Calculated properties

r2SCAN meta-GGA run on triclinic Ru5Os4Ga3Al3Si9 (space group P-1, no. 2) finished: total spin moment = 0.00 μB/formula unit
r2SCAN+rVV10 run on monoclinic Sc3IBr7 (space group Cm, no. 8) finished: total spin moment = 1.00 μB/formula unit
r2SCANh run on CuZnGaSe3 (space group Cm) finished: total spin moment = 0.00 μB/formula unit
r2SCAN meta-GGA run on orthorhombic Sc6Hf2H15 (space group Imm2, no. 44) finished: total spin moment = 0.00 μB/formula unit
rMS-RPBEl run on cubic ScMnRhPt (space group F-43m, no. 216) finished: total spin moment = 4.77 μB/formula unit
r2SCAN meta-GGA run on HgZnSiO4 (space group I-4) finished: total spin moment = 0.00 μB/formula unit
r2SCAN+rVV10 run on cubic Rb2PbHgBr6 (space group Fm-3m, no. 225) finished: total spin moment = 0.00 μB/formula unit
WC run on trigonal Ce2S2Te (space group P-3m1, no. 164) (remark: other calculations of this phase find no net moment) finished: total spin moment = 2.0 μB/formula unit
HSE06 hybrid DFT run on monoclinic Tb2Fe2CSi2 (space group C2/m, no. 12) (remark: other calculations of this phase find no net moment) finished: total spin moment = 12.48 μB/formula unit
r2SCAN meta-GGA run on orthorhombic La2NiAu (space group Amm2, no. 38) finished: total spin moment = 0.00 μB/formula unit
r2SCAN meta-GGA run on hexagonal NaVH4 (space group P-6, no. 174) finished: total spin moment = 0.00 μB/formula unit
r2SCAN meta-GGA run on tetragonal Y5Cu2In (space group I4/mcm, no. 140) finished: total spin moment = 1.79 μB/formula unit
PBE+U run on tetragonal Sr2LaCr3O8 (space group P4/mmm, no. 123) finished: total spin moment = 0.00 μB/formula unit
LAK run on tetragonal Sr2RuNbO6 (space group P4/mmm, no. 123) finished: total spin moment = 1.17 μB/formula unit
r2SCANh run on CdBe7Ge8N16 (space group P1) finished: total spin moment = 0.00 μB/formula unit
r2SCAN meta-GGA run on Gd3NiGe2 (space group Pnma) (remark: the magnetic order is undecided) finished: total spin moment = 22.17 μB/formula unit
r2SCAN meta-GGA run on tetragonal Ba2ZrSe4 (space group P4_2/ncm, no. 138) finished: total spin moment = 0.00 μB/formula unit
r2SCAN meta-GGA run on Mn3Nb2Ru3 (space group Cmmm) (remark: another spin order may be lower) finished: total spin moment = 11.23 μB/formula unit
r2SCAN+rVV10 run on cubic Cs2TcBr6 (space group Fm-3m, no. 225) finished: total spin moment = 0.00 μB/formula unit
r2SCAN+U+rVV10 run on rhombohedral Cs2CaNiCl6 (space group R-3m, no. 166) finished: total spin moment = 0.00 μB/formula unit
DFT (PBEsol) run on rhombohedral Zr4VO3N2 (space group R-3m, no. 166) (remark: another spin order may be lower) finished: total spin moment = 2.04 μB/formula unit
r2SCAN+rVV10 run on monoclinic cupric fluoborate (Cu(BF4)2) (space group C2/m, no. 12) finished: total spin moment = 1.00 μB/formula unit
r2SCAN meta-GGA run on tetragonal LiMgSn4 (space group P4/mmm, no. 123) finished: total spin moment = 0.00 μB/formula unit
TM run on Fe5Pt (space group Cmmm) finished: total spin moment = 13.81 μB/formula unit
r2SCAN meta-GGA run on FeGaSi (space group Fddd) finished: total spin moment = 1.40 μB/formula unit
r2SCAN+rVV10 run on Mo3SbSe5 (space group Cm) finished: total spin moment = 0.00 μB/formula unit
r2SCAN meta-GGA run on tetragonal Ni2Rh9Ir (space group P4/mmm, no. 123) finished: total spin moment = 0.00 μB/formula unit
HSE03 run on monoclinic Ag3CoCu6Al2 (space group Cm, no. 8) (remark: another spin order may be lower) finished: total spin moment = 2.01 μB/formula unit
r2SCAN meta-GGA run on tetragonal Ba2MgZn4Al3 (space group P-4m2, no. 115) finished: total spin moment = 0.47 μB/formula unit
optB86b-vdW run on hexagonal CoCu (space group P-6m2, no. 187) finished: total spin moment = 1.55 μB/formula unit
r2SCAN+rVV10 run on β-stannous sulfide (space group Cmcm, no. 63) finished: total spin moment = 0.00 μB/formula unit
r2SCAN meta-GGA run on NdEr2O3Br3 (space group P-3m1) (remark: 4f moments left out) finished: total spin moment = 0.00 μB/formula unit